monoclinic FrCuCl3 in C2/c by r2SCAN+rVV10 => average electron effective mass 7.80 m0
monoclinic WNi4P16 in C2/c by HSE06 => calculated Eg^SOC 0.00 eV
Mg4NiO4(OH)2 in R-3m by r2SCAN+U+rVV10 => mass density 3.78 g/cm³, decomposition energy (negative if stable) 19 meV/atom
a-Hf0.7Zr0.2Al0.1O1.95 by r2SCAN+rVV10 (remark: a learned potential made the glass; this method failed its lab check; its conductivities tend to be low) => κAF at 100 K 0.413 W/mK, κAF at 150 K 0.585 W/mK, κAF at 200 K 0.717 W/mK, κAF at 250 K 0.814 W/mK, κAF at 400 K 0.973 W/mK, κAF at 500 K 1.02 W/mK
tetragonal Cd3BeS4 in I-42m, Vac(Be), in the growth that favours it most by r2SCAN with HSE06 band edges (remark: further charges may be stable) => ΔEf(q = +4) with the Fermi energy at the VBM 1.28 eV, ΔEf(q = +3) with the Fermi energy at the VBM 1.17 eV, ΔEf(q = +2) with the Fermi energy at the VBM 1.07 eV, ΔEf(q = 0) with the Fermi energy at the VBM 2.29 eV, ΔEf(q = -1) with the Fermi energy at the VBM 3.34 eV, ΔEf(q = -2) with the Fermi energy at the VBM 4.67 eV
Li2S in Pnma, at 300 K by r²SCAN => Λ_median of heat-carrying phonons 5.0 nm, median vg of heat-carrying phonons 3.8 km/s, median relaxation time of heat-carrying phonons 1.3 ps
orthorhombic Ag2SnTeS2 in Imm2, F(S) by r2SCAN+rVV10 with HSE06 band edges (remark: further charges may be stable) => transition level ε(+1/−1) measured from the VBM 0.62 eV, transition level ε(+1/−1) measured down from the CBM 0.32 eV
monoclinic BaMg3Zn2 in C2/m by r²SCAN => bulk modulus K 35 GPa
tetragonal Gd2RuPt in P4/mmm by r²SCAN => size of the Ru NMR quadrupolar coupling CQ 39.0 MHz, highest NQR transition frequency for Ru 11.7 MHz
RbAlPH in P63mc, +3% biaxial strain in the (0001) plane by r²SCAN => strain energy per atom 13.11 meV/atom, mean biaxial stress (tension positive) 3.079 GPa
cubic TlMn7O12 in Im-3, Vac(O)× by r²SCAN => vacancy-induced Δμ_tot 2 Bohr magnetons
monoclinic Hg2P3Cl in C2/c by r²SCAN => me* at 15° from [101] 0.31 m0, me* at 16° from [10−1] 0.41 m0, electron mass parallel to the b-axis 0.45 m0
bixbyite Dy2O3 (110) deposited on tetragonal Ga2AsP (112) [zincblende (110)] by r2SCAN+rVV10 => work of interfacial separation 1.55 J/m², minimum atom–atom distance between film and substrate 1.90 Å, interface dipole potential step ΔV -2.51 eV
orthorhombic Pd8GeSb2 in Immm by r²SCAN => electronic DOS at the Fermi energy 0.32 per eV per atom
tetragonal Ti2FeCoRh2Al2 in P-4m2 by r²SCAN => closest Co–Al contact distance 2.57 Å, closest Rh–Al contact distance 2.57 Å, closest Ti–Fe contact distance 2.57 Å, closest Ti–Rh contact distance 2.57 Å
tetragonal Cu8Ga in I4/mmm by r2SCAN+rVV10 => mean atomic volume 11.6 Å³ per atom